Calculated properties

Formula & Symmetry & Functional & Remark & Result \\
\hline
Sc5In2N7 & C2/m & GGA-PBEsol & - & conventional cell volume (Z = 2) 323.1 Å³ \\
Li3Mn2La & P6/mmm & MACE-MPA-0 (machine-learned potential) & not the ground state & volume of the conventional unit cell (6 atoms) 113.4 Å³ \\
Hg3Se2Te & C2 & r²SCAN & - & unit cell volume (Z = 2) 356.5 Å³; volume per atom 29.71 Å³ \\
CsGeBr2Cl & Cm & PET-OMat-S (machine-learned potential) & - & cell volume 371.9 Å³; number of atoms in the cell 10 \\
GaY & Cmcm & BEEF-vdW & - & unit cell volume (8 atoms) 193.0 Å³ \\
SnGe2C & Pmm2 & LDA & - & cell volume V 72.62 Å³; number of formula units Z 1 \\
MoSSe & P-3m1 & rev-vdW-DF2 & - & unit cell volume (Z = 2) 114.8 Å³ \\
CaCd2Sb2 & P-3m1 & r²SCAN & - & volume of the unit cell 144.7 Å³; number of atoms in the cell 5 \\
Bi2Pd8PtNi & C2/m & HSE & - & unit cell volume 383.2 Å³; number of formula units Z 2 \\
Tl3ScC3 & P63/mmc & HSE & - & cell volume (14 atoms) 232.9 Å³ \\
Sn3Ti10Sb3 & P-62m & r2SCAN+rVV10 & - & conventional cell volume 299.7 Å³; number of atoms in the cell 16 \\
W3La2O12 & C2/c & GGA-PBEsol & - & volume of the unit cell 1021 Å³; number of atoms in the cell 68 \\
CuNpCsS3 & Cmcm & GGA-PBEsol & - & volume of the unit cell 597.1 Å³; number of atoms in the cell 24; volume per atom 24.88 Å³ \\
InSb & C2/m & GGA-PBEsol & - & volume of the unit cell (4 atoms) 105.2 Å³ \\
Al3CuP2Te2 & P-4m2 & r²SCAN & - & volume of the unit cell 189.9 Å³; number of formula units Z 1 \\
stannite CdAg2GeSe4 & - & HSE06+D3 & - & volume of the unit cell 405.9 Å³; number of atoms in the cell 16; volume per atom 25.37 Å³ \\
BeNi4W4B3 & Pm & r²SCAN & - & volume of the conventional unit cell (12 atoms) 124.7 Å³ \\
YAu3 & Pmmn & GGA-PBEsol & - & volume of the conventional unit cell (Z = 2) 153.1 Å³; volume per atom 19.14 Å³ \\
SiGe & Cm & optB88-vdW & - & volume of the conventional unit cell 262.7 Å³; number of atoms in the cell 12 \\
FeCuLiF6 & P42nm & r2SCAN+U & - & volume of the conventional unit cell (18 atoms) 199.1 Å³ \\
In5AlAs4Sb2 & Pmm2 & GGA-PBEsol & - & cell volume (12 atoms) 349.7 Å³ \\
Li2ZrF6 & P-31m & r2SCAN+rVV10 & - & conventional cell volume 96.93 Å³; number of formula units Z 1 \\
InLi2Pt & P4/mmm & LDA & - & volume of the conventional unit cell 59.49 Å³; number of formula units Z 1 \\
Sn3Mg2O5 & I-4m2 & PBE+D3(BJ) & - & unit cell volume 336.8 Å³; number of atoms in the cell 20 \\